compound	symmetry	theory	remark	thermoelectric power of the undoped crystal at 600 K with density-of-states scattering [μV K⁻¹]	thermoelectric power of the undoped crystal at 900 K with density-of-states scattering [μV K⁻¹]
V2Mo2O11	R-3m	r2SCAN + SOC	The undoped crystal's own electrons and holes change the coefficient by 10 μV/K or more up to 10¹⁸ per cm³ at 600 K and up to 10¹⁹ at 900 K, and the second set's often at heavier doping and lower temperature too. Those values, of which some even have their sign reversed, hang on the gap, and on giving electrons and holes the same relaxation time. r2SCAN usually makes a gap too narrow. HSE06 gives these bands a gap of 1.74 eV	-761	-516